Compound  Symmetry  Theory  Result
La8Ga2Ge  C2/m  r2SCAN  interband imaginary permittivity ε″ at 0.5 eV 88; interband imaginary permittivity ε″ at 0.75 eV 58; interband imaginary permittivity ε″ at 1 eV 45; interband imaginary permittivity ε″ at 1.25 eV 37; interband imaginary permittivity ε″ at 1.5 eV 32; interband imaginary permittivity ε″ at 2 eV 25
Ba2 In2 Mg1 Sb4  C2/m  r2SCAN+rVV10  interband imaginary permittivity ε″ at 0.5 eV 8.1; interband imaginary permittivity ε″ at 0.75 eV 7.9; interband imaginary permittivity ε″ at 1 eV 8.4; interband imaginary permittivity ε″ at 1.25 eV 7.8; interband imaginary permittivity ε″ at 1.5 eV 6.3; interband imaginary permittivity ε″ at 2 eV 11
Zr6MnTe2  P-62m  r2SCAN  interband imaginary permittivity ε″ at 3 eV 14; interband imaginary permittivity ε″ at 5 eV 9.0
N1 Pd1 Zr6  P-1  r2SCAN  interband imaginary permittivity ε″ at 3 eV 14; interband imaginary permittivity ε″ at 5 eV 7.8
La2 Pt2 Sr1  P4/mbm  r2SCAN  interband imaginary permittivity ε″ at 3 eV 11; interband imaginary permittivity ε″ at 5 eV 7.6
Sc2TiInC  P4/mmm  r2SCAN  interband imaginary permittivity ε″ at 0.5 eV 14; interband imaginary permittivity ε″ at 0.75 eV 4.2; interband imaginary permittivity ε″ at 1 eV 7.7; interband imaginary permittivity ε″ at 1.25 eV 14; interband imaginary permittivity ε″ at 1.5 eV 18; interband imaginary permittivity ε″ at 2 eV 20
Y3Mg3PtAl2  P-62m  r2SCAN  interband imaginary permittivity ε″ at 3 eV 7.8; interband imaginary permittivity ε″ at 5 eV 7.8
Ag1 As2 Y1  P4/nmm  r2SCAN  interband imaginary permittivity ε″ at 0.5 eV 28; interband imaginary permittivity ε″ at 0.75 eV 15; interband imaginary permittivity ε″ at 1 eV 12; interband imaginary permittivity ε″ at 1.25 eV 11; interband imaginary permittivity ε″ at 1.5 eV 8.8; interband imaginary permittivity ε″ at 2 eV 13
alpha-BaAl2Ge2  -  r2SCAN  interband imaginary permittivity ε″ at 0.5 eV 3.5; interband imaginary permittivity ε″ at 0.75 eV 2.7; interband imaginary permittivity ε″ at 1 eV 3.5; interband imaginary permittivity ε″ at 1.25 eV 5.1; interband imaginary permittivity ε″ at 1.5 eV 7.4; interband imaginary permittivity ε″ at 2 eV 18
SrPd2Sn  R-3m  r2SCAN  interband imaginary permittivity ε″ at 3 eV 5.2; interband imaginary permittivity ε″ at 5 eV 4.9
Ir1 La1 Pd1 Sn2  P4/nmm  r2SCAN  interband imaginary permittivity ε″ at 3 eV 8.3; interband imaginary permittivity ε″ at 5 eV 7.4
Ir1 Pt1 S4  C2/m  r2SCAN+rVV10  interband imaginary permittivity ε″ at 0.5 eV 12; interband imaginary permittivity ε″ at 0.75 eV 14; interband imaginary permittivity ε″ at 1 eV 14; interband imaginary permittivity ε″ at 1.25 eV 20; interband imaginary permittivity ε″ at 1.5 eV 13; interband imaginary permittivity ε″ at 2 eV 9.3
Ag2 Au3 Ge1  P2_1/m  r2SCAN  interband imaginary permittivity ε″ at 0.5 eV 83; interband imaginary permittivity ε″ at 0.75 eV 43; interband imaginary permittivity ε″ at 1 eV 34; interband imaginary permittivity ε″ at 1.25 eV 31; interband imaginary permittivity ε″ at 1.5 eV 30; interband imaginary permittivity ε″ at 2 eV 26
Pd5Se  Cmmm  r2SCAN  interband imaginary permittivity ε″ at 0.5 eV 80; interband imaginary permittivity ε″ at 0.75 eV 63; interband imaginary permittivity ε″ at 1 eV 51; interband imaginary permittivity ε″ at 1.25 eV 42; interband imaginary permittivity ε″ at 1.5 eV 34; interband imaginary permittivity ε″ at 2 eV 21
Zr4CuInN2  P-6m2  r2SCAN  interband imaginary permittivity ε″ at 0.5 eV 28; interband imaginary permittivity ε″ at 0.75 eV 29; interband imaginary permittivity ε″ at 1 eV 37; interband imaginary permittivity ε″ at 1.25 eV 41; interband imaginary permittivity ε″ at 1.5 eV 29; interband imaginary permittivity ε″ at 2 eV 16
SrY4Au5  P4/mmm  r2SCAN  interband imaginary permittivity ε″ at 0.5 eV 100; interband imaginary permittivity ε″ at 0.75 eV 43; interband imaginary permittivity ε″ at 1 eV 22; interband imaginary permittivity ε″ at 1.25 eV 11; interband imaginary permittivity ε″ at 1.5 eV 7.1; interband imaginary permittivity ε″ at 2 eV 5.9